Calculated properties

Compound & Symmetry & Theory & Result \\
\hline
Cr2 Mo1 Si6 & C222 & PET-OMat-S (machine-learned potential) & volume of the unit cell 224.9 Å³; number of atoms in the cell 18 \\
S4 Sr1 Tl2 Zn2 & C2/m & PET-MAD-S 1.6 (machine-learned potential) & volume of the unit cell (Z = 2) 465.9 Å³ \\
Pb1 Se1 & R3m & PET-MAD-S 1.6 (machine-learned potential) & cell volume (hexagonal axes) 638.6 Å³; number of formula units Z 9 \\
Li2 S5 Sr2 Th1 & C2/m & SG4 & cell volume V 448.2 Å³; number of formula units Z 2 \\
In3Ga2AlN6 & Cm & DFT (PBE) & cell volume (Z = 2) 326.6 Å³ \\
FeCo2 & P-3m1 & DFT (PBE) & cell volume V 33.89 Å³; number of atoms in the cell 3 \\
Ga1 In4 N1 Sb4 & Cm & r2SCAN meta-GGA & volume of the conventional unit cell (Z = 2) 577.9 Å³ \\
Ba1 O6 Sr1 Zr2 & Pmm2 & DFT (PBE) & cell volume 148.8 Å³; number of formula units Z 1; volume per atom 14.88 Å³ \\
Dy4 S3 & R-3m & r2SCAN+rVV10 & volume of the conventional unit cell (hexagonal axes, 21 atoms) 477.8 Å³ \\
Ca1 K2 Se4 Sn1 & P2/m & r2SCAN meta-GGA & unit cell volume 230.2 Å³; number of atoms in the cell 8; volume per atom 28.77 Å³ \\
As3 Ga1 In5 N3 & P3m1 & DFT (PBEsol) & cell volume (12 atoms) 201.6 Å³ \\
SrZrN2 & R-3m & HSE06 hybrid DFT & volume of the unit cell (hexagonal axes, Z = 3) 173.0 Å³; volume per atom 14.42 Å³ \\
HfPtCuIn & F-43m & DFT-LDA & volume of the conventional unit cell (Z = 4) 258.9 Å³ \\
Ca2 O6 Sn1 Zr1 & Pmm2 & DFT (PBE) & conventional cell volume 141.3 Å³; number of atoms in the cell 10 \\
InGa4P5 & Imm2 & DFT (PBEsol) & unit-cell volume (20 atoms) 421.5 Å³ \\
C1 Ta3 & Immm & rev-vdW-DF2 & unit-cell volume (Z = 2) 121.1 Å³ \\